K3Se5 in P1 | r2SCAN | unit-cell volume (16 atoms): 532.6 Å³
monoclinic B<sub>4</sub>C in Cm | r2SCAN | volume of the conventional unit cell (Z = 6): 216.6 Å³
monoclinic In<sub>7</sub>AlAs<sub>2</sub>Sb<sub>6</sub> in Pm | PET-MAD-S 1.6 (machine-learned potential) | conventional cell volume: 520.0 Å³ | number of atoms in the cell: 16
WMoSe4 in P-6m2 | PBE+D3(BJ) | unit cell volume: 118.8 Å³ | number of formula units Z: 1
tetragonal LaRu<sub>2</sub>P<sub>2</sub> in I4/mmm | BEEF-vdW | unit-cell volume: 178.9 Å³ | number of formula units Z: 2 | volume per atom: 17.89 Å³
rhombohedral Ca<sub>3</sub>Hf<sub>5</sub>Zr<sub>2</sub>N<sub>10</sub> in R-3m | r2SCAN | unit-cell volume (hexagonal axes, 60 atoms): 749.4 Å³ | volume per atom: 12.49 Å³
orthorhombic Pt<sub>3</sub>Ga<sub>2</sub>Al<sub>3</sub>Si in Imm2 | PBEsol | volume of the conventional unit cell (Z = 2): 302.6 Å³
NdFe6Ga6 in Immm | r2SCAN | unit cell volume: 378.3 Å³ | number of formula units Z: 2 | volume per atom: 14.55 Å³